- orthorhombic GaScTe$_{3}$ [Cmc2$_{1}$]: r2SCAN+D3(BJ) unit cell volume 621.8 Å³, number of formula units Z 4
- hexagonal ordered W$_{0.25}$Mo$_{0.75}$STe [P-6m2]: r2SCAN+D3(BJ) cell volume V (12 atoms) 255.9 Å³
- hcp Y: PBEsol, at 300 K with vibrations, on the crystal relaxed again in that cell volume V (2 atoms) 63.06 Å³, volume per atom 31.53 Å³
- tetragonal Ga$_{2}$Y$_{4}$N [I4/mmm]: GGA-PBEsol volume of the unit cell (Z = 2) 315.8 Å³
- tetragonal InCu$_{2}$Sc$_{2}$ [P4/mbm]: GGA-PBEsol volume of the unit cell 174.7 Å³, number of atoms in the cell 10, volume per atom 17.47 Å³
- tetragonal Al$_{4}$Dy$_{3}$ [P-4m2]: r²SCAN unit-cell volume 168.3 Å³, number of atoms in the cell 7, volume per atom 24.04 Å³
- Ni5AuCo2 [I4/mmm]: GGA-PBEsol unit cell volume 181.2 Å³, number of atoms in the cell 16
- PdCo3 [P-6m2]: GGA-PBE cell volume V (Z = 1) 48.62 Å³, volume per atom 12.15 Å³
- rhombohedral GaIn$_{6}$As$_{7}$ [R3]: r²SCAN cell volume (hexagonal axes, 42 atoms) 1159 Å³
- orthorhombic CdRb$_{2}$OF$_{2}$ [Immm]: r2SCAN+rVV10 cell volume (Z = 2) 234.6 Å³
- tetragonal Sc$_{5}$Sb$_{4}$Te [I4/m]: r²SCAN unit cell volume (Z = 2) 510.7 Å³, volume per atom 25.54 Å³
- tetragonal NbZrCO [P4/mmm]: GGA-PBEsol unit cell volume 45.69 Å³, number of formula units Z 1
- SrPrInS4 [Pnma]: r2SCAN+rVV10 volume of the unit cell 668.1 Å³, number of formula units Z 4
- hexagonal Be$_{3}$Rh [P6$_{3}$/mmc]: GGA-PBEsol volume of the conventional unit cell 73.92 Å³, number of formula units Z 2, volume per atom 9.240 Å³
- SnSe [F-43m]: LDA unit cell volume (Z = 4) 283.8 Å³
- tetragonal In$_{4}$AuY$_{5}$ [P4/mmm]: GGA-PBEsol volume of the conventional unit cell 247.5 Å³, number of formula units Z 1
- tetragonal GeSi$_{5}$N$_{8}$ [I-4]: PET-OMat-S (machine-learned potential) cell volume 281.7 Å³, number of formula units Z 2
- monoclinic PtNi [P2/m]: MACE-MPA-0 (machine-learned potential) volume of the conventional unit cell 161.9 Å³, number of formula units Z 6
- Ba2B10O17 [P-1]: B3LYP (remark: it relaxed far from the starting structure) cell volume V 653.1 Å³, number of atoms in the cell 58, volume per atom 11.26 Å³
- orthorhombic Nd$_{4}$O$_{4}$S$_{3}$ [Amm2]: r2SCAN+rVV10 volume of the unit cell 413.2 Å³, number of formula units Z 2
- Sr2HfPbO6 [P4/mmm]: GGA-PBE unit cell volume (10 atoms) 149.3 Å³, volume per atom 14.93 Å³
- tetragonal Pt$_{2}$ZrLi [P4/mmm]: TM unit cell volume 63.47 Å³, number of atoms in the cell 4
- triclinic Ni$_{6}$PtCu$_{3}$Co$_{4}$ [P1]: r²SCAN volume of the conventional unit cell (Z = 1) 156.9 Å³
- Ag2PaF8 [Fmm2]: r²SCAN unit-cell volume 670.1 Å³, number of formula units Z 4, volume per atom 15.23 Å³
- orthorhombic TaCsS$_{3}$ [Cmc2$_{1}$]: GGA-PBE unit cell volume 599.6 Å³, number of atoms in the cell 20
- K2MgSiS4 [I-42m]: r2SCAN+D3(BJ)-ATM volume of the unit cell 366.9 Å³, number of atoms in the cell 16
- rhombohedral Mo$_{3}$S$_{4}$ [R-3]: r2SCAN+rVV10 volume of the conventional unit cell (hexagonal axes, Z = 6) 796.7 Å³
- rhombohedral Ni$_{3}$Cd$_{2}$F$_{12}$ [R-3]: r2SCAN+U unit cell volume (hexagonal axes) 634.9 Å³, number of atoms in the cell 51, volume per atom 12.45 Å³
- Mg3CoPt12 [P4/mmm]: r²SCAN unit cell volume 239.7 Å³, number of formula units Z 1
- orthorhombic ordered Ga$_{0.5}$Al$_{0.5}$As$_{0.5}$Sb$_{0.5}$ [Pmm2]: HSE conventional cell volume (8 atoms) 206.9 Å³, volume per atom 25.86 Å³
- AgZnAlO3 [P21/m]: r²SCAN cell volume V (Z = 8) 550.1 Å³, volume per atom 11.46 Å³
- monoclinic HgCu$_{2}$GeS$_{2}$Te$_{2}$ [C2]: vdW-DF2 cell volume V 440.3 Å³, number of atoms in the cell 16